| Formula | Space group | Method | Result |
|---|---|---|---|
| Cr10FeSb6 | P-31m | PBE | unit cell volume 296.6 Å³; number of formula units Z 1 |
| LaScTiIr2 | I-4m2 | r2SCAN | cell volume V (Z = 2) 209.8 Å³; volume per atom 20.98 Å³ |
| ZrAs$_{2}$O$_{6}$F$_{2}$ | P$\bar{3}$m1 | SevenNet-0+D3(BJ) (machine-learned potential) | conventional cell volume 172.6 Å³; number of atoms in the cell 11 |
| scheelite-type YVO$_{4}$ | - | HSE06 | volume of the conventional unit cell 282.1 Å³; number of formula units Z 4; volume per atom 11.75 Å³ |